Computed values

At the rev-vdW-DF2 level, PbHgS2 in P-6m2 shows a unit cell volume (8 atoms) of 260.3 Å³. According to r2SCAN, orthorhombic Zr2TaBC2 in No. 63 has a cell volume (24 atoms) of 301.2 Å³. According to PBEsol, monoclinic LaScTa2O8 in No. 3 has a unit cell volume of 151.7 Å³ and a number of atoms in the cell of 12. At the PBEsol level, rhombohedral ZrNbCN in No. 160 shows a conventional cell volume (hexagonal axes, Z = 3) of 137.0 Å³. At the r2SCAN level, monoclinic BaWO3(SeO3) in No. 14 shows a volume of the unit cell (Z = 4) of 536.8 Å³ and a volume per atom of 14.91 Å³. According to LDA, tetragonal Si in No. 136 has a volume of the unit cell of 272.9 Å³ and a number of atoms in the cell of 12. According to r2SCAN, orthorhombic CaMnTiN3 in No. 62 has a conventional cell volume (24 atoms) of 277.2 Å³ and a volume per atom of 11.55 Å³. At the PBE level, tetragonal YNi2Ge2 in No. 139 shows a cell volume of 162.6 Å³ and a number of formula units Z of 2. According to r2SCAN, tetragonal Mn4Co5Ga in No. 123 has a volume of the conventional unit cell of 115.9 Å³ and a number of formula units Z of 1. At the r2SCAN level, K2NaNbSe4 in I-42m shows a unit cell volume of 476.9 Å³, a number of formula units Z of 2 and a volume per atom of 29.81 Å³. According to r2SCAN, MgSnPSb in I212121 has a volume of the conventional unit cell of 470.3 Å³, a number of formula units Z of 4 and a volume per atom of 29.39 Å³. According to r2SCAN+D3(BJ)-ATM, monoclinic C2H9N4O4As in No. 9 has a unit cell volume (Z = 4) of 730.4 Å³ and a volume per atom of 9.130 Å³. According to PET-OMAD-S (machine-learned potential), chalcopyrite MgSnSb2 has a volume of the unit cell (Z = 4) of 549.2 Å³. At the r2SCAN+rVV10 level, hexagonal RbNbO2 in No. 194 shows a conventional cell volume of 107.5 Å³ and a number of atoms in the cell of 8. According to r2SCAN, orthorhombic Ti2W10Al3Cu in No. 42 has a cell volume V (64 atoms) of 978.1 Å³. At the MACE-MPA-0 (machine-learned potential) level, TmCo2Si2 in I4/mmm shows a unit cell volume (10 atoms) of 144.0 Å³. According to LDA, rhombohedral Ba3SiSeS3O in No. 160 has a unit cell volume (hexagonal axes, 27 atoms) of 728.6 Å³. At the B3LYP level, monoclinic Sr2Sc3InO8 in No. 8 shows a cell volume V (28 atoms) of 366.4 Å³ and a volume per atom of 13.08 Å³. At the PBEsol level, tetragonal BeAg2SiSe4 in No. 82 shows a volume of the conventional unit cell (16 atoms) of 347.7 Å³ and a volume per atom of 21.73 Å³. At the PBEsol level, orthorhombic Ti2VPd3Ge3 in No. 38 (remark: not the ground state; doubtful) shows a cell volume (18 atoms) of 269.2 Å³. According to r2SCAN+rVV10, rhombohedral KTa(BO3)2 in No. 148 has a conventional cell volume (hexagonal axes, Z = 3) of 366.3 Å³. At the r2SCAN level, ZrIrCuSn in F-43m shows a unit cell volume of 270.6 Å³, a number of formula units Z of 4 and a volume per atom of 16.91 Å³. At the r2SCAN+rVV10 level, monoclinic In2VAsSe6 in No. 11 shows a cell volume V (80 atoms) of 1979 Å³ and a volume per atom of 24.74 Å³. According to r2SCAN+D3(BJ), rhombohedral MgIn2Se4 in No. 166 has a unit cell volume (hexagonal axes) of 569.7 Å³ and a number of atoms in the cell of 21. According to r2SCAN+U, BeCr3O6 in Pmn21 has a unit cell volume of 186.2 Å³ and a number of atoms in the cell of 20. According to PBEsol, tetragonal Rb2NbSeBr4Cl in No. 107 has a unit cell volume of 557.0 Å³ and a number of formula units Z of 2. According to LDA, orthorhombic Mg2CuIn in No. 65 has a volume of the conventional unit cell (8 atoms) of 144.5 Å³. According to PBE, vacancy-ordered double perovskite Cs2SnI6 has a cell volume V (Z = 4) of 1612 Å³. At the PET-OMat-S (machine-learned potential) level, FeCoPt2Ni4 in C222 shows a unit cell volume of 194.7 Å³ and a number of atoms in the cell of 16. At the r2SCAN+D3(BJ) level, rhombohedral TiP2S6 in No. 146 shows a cell volume (hexagonal axes) of 592.1 Å³ and a number of atoms in the cell of 27. At the r2SCAN level, tetragonal Y2Pd3AgAl4 in No. 115 shows a unit cell volume (10 atoms) of 187.3 Å³. At the PBE level, orthorhombic NaBaInP2 in No. 36 shows a unit cell volume of 527.8 Å³, a number of atoms in the cell of 20 and a volume per atom of 26.39 Å³.